First-principles data

Ca$_{2}$Au$_{4}$Zn$_{3}$ (Cmce); DFT (r2SCAN); CIELAB lightness: 88; redness (a*): 0.00; CIE b*: 3; metric chroma C*$_{ab}$: 3
La$_{3}$P$_{2}$S (Immm); r2SCAN+rVV10 (remark: metallic, and in good metals electrons carry most of the heat); Pugh's ratio B/G: 1.68; v$_{l}$: 5.27 km s⁻¹; transverse speed of sound: 3.03 km s⁻¹; average sound velocity: 3.37 km s⁻¹; Θ$_{D}$: 335 K; theoretical minimum κ$_{L}$: 0.70 W/m·K
MgNiCoO$_{4}$ (Imma); r2SCAN+U; resistivity × MFP, worst axis: 321 ×10⁻¹⁶ Ω m²; current spin polarisation P: 100 %
RbGdCl$_{4}$ (P2/c); r2SCAN+rVV10; shortest Gd–Cl bond length: 2.56 Å; shortest Rb–Cl bond length: 3.19 Å
copper(I) tetrathiomolybdate (Cu$_{2}$MoS$_{4}$) (P$\bar{4}$2m); r2SCAN+rVV10; electric field gradient V$_{zz}$ at Cu: 1.63 ×10²¹ V/m²; EFG asymmetry parameter η at the Cu site: 0.99; magnitude of the Cu quadrupole coupling constant: 8.68 MHz; Cu NQR frequency ν$_{NQR}$ (highest line): 4.99 MHz; electric field gradient V$_{zz}$ at Mo: 2.99 ×10²¹ V/m²; EFG asymmetry parameter η at the Mo site: 0.00
Cu$_{2}$ZnSiSeS$_{3}$ (Cm), positive charge carriers (holes); HSE06 + SOC; absolute Seebeck coefficient S(T = 300 K) at doping level N = 1e+18 cm⁻³: 513 μV K⁻¹; absolute Seebeck coefficient S(T = 300 K) at doping level N = 1e+19 cm⁻³: 320 μV K⁻¹; absolute Seebeck coefficient S(T = 300 K) at doping level N = 1e+20 cm⁻³: 165 μV K⁻¹; absolute Seebeck coefficient S(T = 300 K) at doping level N = 1e+21 cm⁻³: 89 μV K⁻¹
Ba2PaAmO6 (R-3m); r2SCAN shifted to the HSE06 gap; direct absorption onset at α = 1 μm⁻¹: 3.26 eV; calculated E$_{onset}$ − E$_{g}$: 0.19 eV; direct absorption onset at α = 10 μm⁻¹: 4.52 eV; α at 589 nm (direct transitions only): 0.00 per μm; ideal solar conversion efficiency of a 0.5 micron thick PV cell without phonon-assisted absorption: 0.7 %
C$_{3}$H$_{8}$N$_{10}$O$_{4}$ (P$\bar{1}$); r2SCAN+rVV10; formation enthalpy: -0.1 eV per atom
magnesium germanium arsenide (MgGeAs$_{2}$) (I$\bar{4}$2d), Sb-for-Ge substitution; DD-RSH-CAM; emission bandwidth at 300 K for hole capture by a center of charge 0: 0.30 eV
Th2CoNi (P21/m); DFT (r2SCAN); volume: 21 Å³ per atom
AgCoF$_{4}$ (P2$_{1}$/c); r2SCAN+U; Bader partial charge averaged over Ag sites: 0.90 e; Bader partial charge averaged over Co sites: 1.96 e; Bader partial charge averaged over F sites: -0.71 e
KAu3In4 (P4/mmm); DFT (r2SCAN); PDOS(E$_{F}$) of gold 5d orbitals per eV per atom of Au: 0.081; PDOS(E$_{F}$) of indium 5s orbitals per eV per atom of In: 0.10; PDOS(E$_{F}$) of indium 5p orbitals per eV per atom of In: 0.45
rubidium hexafluorozirconate (Rb$_{2}$ZrF$_{6}$) (P$\bar{3}$m1), free carriers (electrons); r2SCAN + SOC (remark: The electrons are so heavy that they may hop rather than move in bands, which the calculation assumes); absolute Seebeck coefficient S(T = 300 K) at doping level N = 1e+18 cm⁻³: -727 μV K⁻¹; absolute Seebeck coefficient S(T = 300 K) at doping level N = 1e+19 cm⁻³: -529 μV K⁻¹; absolute Seebeck coefficient S(T = 300 K) at doping level N = 1e+20 cm⁻³: -334 μV K⁻¹; absolute Seebeck coefficient S(T = 300 K) at doping level N = 1e+21 cm⁻³: -160 μV K⁻¹
SrAu$_{2}$O$_{4}$ (I4$_{1}$/a), Au interstitial, at the chemical potentials of the host's decomposition phases; r2SCAN with HSE06 band edges; formation energy (charge +2, Fermi level at VBM): 2.34 eV; formation energy (charge +1, Fermi level at VBM): 2.31 eV; formation energy (charge -1, Fermi level at VBM): 7.71 eV
HoTa$_{7}$O$_{19}$ (P$\bar{6}$c2); DFT (r2SCAN); formation enthalpy: -3.2 eV per atom
Ni3Ga4 (R-3m); DFT (r2SCAN); density: 8.25 g/cm^3; decomposition energy (negative if stable): 41 meV/atom; atomization energy per atom: 3.99 eV per atom; Fermi-level density of states: 0.46 per eV per atom
ordered Sn$_{0.25}$Ge$_{0.75}$Se$_{0.875}$Te$_{0.125}$ (Pm), neutral Ge vacancy defect (site 3 of 6), 32-site supercell; rev-vdW-DF2 (remark: doubtful: the cells may differ in a second way, such as a distortion that only some of them made, so their differences needn't come from the stated change); calculated energy separation between the highest filled and lowest empty states: 0.083 eV
Eu$_{3}$Pd$_{2}$P$_{4}$ (C2/m), recoil-free γ-ray resonance absorption by europium-151; DFT (r2SCAN); average isomer shift relative to EuF$_{3}$: -8.8 mm/s
γ-copper molybdate; r2SCAN+U (remark: the magnetic order is undecided); magnetic moment per atom: 0.0 Bohr magnetons per atom
Zr$_{4}$MoAl$_{3}$ (P4/mmm); DFT (r2SCAN); interband ε$_{2}$ at 3 eV: 20; interband ε$_{2}$ at 5 eV: 7.1
Sc$_{2}$Co$_{2}$Sn (C2/c); DFT (r2SCAN); mean Bader atomic volume of scandium: 11.6 Å3; mean Bader atomic volume of cobalt: 19.0 Å3; mean Bader atomic volume of tin: 25.3 Å3
Yb$_{2}$Zn(SO$_{4}$)$_{2}$(TeO$_{3}$)$_{2}$ (P$\bar{1}$); DFT (r2SCAN); m* of holes at 11° from the a-axis: 2.3 m_0; hole mass 4° off [111]: 9.5 m_0; hole mass 8° off [01$\bar{1}$]: 47 m_0
ScCuAgGa (F$\bar{4}$3m); DFT (r2SCAN); DOS at the Fermi level: 0.34 per eV per atom
ordered Cd$_{0.5}$Mg$_{0.5}$S$_{0.5}$Se$_{0.5}$ (Pmm2); DFT (r2SCAN); lowest optical phonon frequency at Γ (imaginary shown as negative): 66.86 1/cm; average electronic part of the relative permittivity: 4.858; Tr(κ$_{L}$)/3 at 300 K: 9.397 W/m·K; mean κ$_{lat}$ of the monoisotopic crystal at T = 300 K: 9.765 W/m·K; orientationally averaged refractive index in the long-wavelength limit: 2.204
TiPt$_{2}$Zn$_{2}$Ga (Pmc2$_{1}$); DFT (r2SCAN); DOS at the Fermi level: 0.30 per eV per atom
SrMg$_{2}$PtAu(103) (I4mm), top layer Mg, then Pt; DFT (r2SCAN); E$_{vac}$ − E$_{F}$: 3.3 eV
TlMnScSe$_{3}$ (Cmcm); hybrid DFT (HSE06); calculated minimum direct band gap: 2.22 eV; calculated E$_{gap}$ with SO coupling: 2.08 eV
Sr$_{2}$CaSn$_{2}$N$_{2}$ (P2$_{1}$/m); r2SCAN with the coupling to phonons; Sommerfeld constant γ from r2SCAN: 3.79 mJ/(mol K²)
BaAg6O4 (Pnna); DFT (r2SCAN); vibrational free energy at 50 K: 35 meV/atom; vibrational free energy at 100 K: 29 meV/atom; vibrational free energy at 200 K: 4 meV/atom; vibrational free energy at 298 K: -30 meV/atom; vibrational free energy at 600 K: -176 meV/atom; vibrational free energy at 1000 K: -427 meV/atom
Mg$_{2}$Pd$_{4}$AlSn (R$\bar{3}$m); DFT (r2SCAN); calculated energy band gap: 0.0 eV
Mg$_{4}$SiS$_{6}$ (Cc); DFT (r2SCAN); effective mass of electrons: 0.41 m_0
SrCdP$_{2}$O$_{7}$ (P2$_{1}$/c); DFT (r2SCAN); formation enthalpy: -2.6 eV per atom